Calculated properties

Formula	Symmetry	Theory	Result
NpRb₃O₄	P2/c, no. 13	r2SCAN meta-GGA	hole effective mass at 3 degrees from the crystallographic c direction 7.5 m_e
HoPmO₂Te	P2₁/m, no. 11	r2SCAN meta-GGA	b-axis hole mass mh,b 0.23 m_e; hole effective mass along a direction 7° from [101] 2.2 m_e; hole effective mass along a direction 15° from [101̄] 11 m_e